Simulation summary

Within r2SCAN, MoBe<sub>4</sub>C<sub>3</sub> (#194) is found to have a density ρ of 4.62 g/cm³, an energy relative to competing phases of 1 meV/atom and a cohesion energy of 5.72 eV atom⁻¹.
Within r²SCAN+U+rVV10, VReBr<sub>6</sub> (#157) is found to have a maximum on-site magnetic moment of 2.31 μB and a μ<sub>0M</sub> of 0.00 T.